| Crystal | Symmetry | System | Method | Result |
|---|---|---|---|---|
| Ag2LiGe | Fm-3m | - | G0W0@r2SCAN | lifetime of electrons at 2 eV by G0W0 22.5 fs; inelastic mean free path of electrons at 2 eV by G0W0 14.0 nm; inelastic mean free path of electrons at 5 eV by G0W0 3.1 nm; lifetime of holes at 2 eV by G0W0 8.5 fs; inelastic mean free path of holes at 2 eV by G0W0 6.9 nm |
| Tl4SrLi | Cmcm | - | G0W0@r2SCAN | lifetime of electrons at 2 eV by G0W0 7.5 fs; inelastic mean free path of electrons at 2 eV by G0W0 5.8 nm; inelastic mean free path of electrons at 5 eV by G0W0 0.8 nm; lifetime of holes at 2 eV by G0W0 3.3 fs; inelastic mean free path of holes at 2 eV by G0W0 1.7 nm |
| HgPtNa | F-43m | start: r²SCAN | G0W0@r2SCAN | lifetime of electrons at 2 eV by G0W0 8.5 fs; inelastic mean free path of electrons at 2 eV by G0W0 7.7 nm; lifetime of holes at 2 eV by G0W0 2.5 fs; inelastic mean free path of holes at 2 eV by G0W0 0.4 nm; inelastic mean free path of electrons at 5 eV by G0W0 1.4 nm |